Simulation summary

| Crystal | Space group | Theory | Result |
|---|---|---|---|
| La₂O₂S (lanthanum oxysulfide) | Amm2 | DFT (r2SCAN) | volume of the conventional unit cell 210.3 Å³; number of atoms in the cell 10 |
| C14 Fe₂Ta | - | r2SCAN+D4 | volume of the conventional unit cell 161.0 Å³; number of formula units Z 4 |